Calculated properties

Formula, Symmetry, Method, Result
NiCo, "Pmmn, orthorhombic", r2SCAN, mean net atomic charge of Co from Bader analysis 0.09 e; mean net atomic charge of Ni from Bader analysis -0.09 e
AlGa₂Y, "Pnma, orthorhombic", r2SCAN, mean net atomic charge of Y from Bader analysis 1.61 e; mean net atomic charge of Ga from Bader analysis -1.36 e; mean net atomic charge of Al from Bader analysis 1.12 e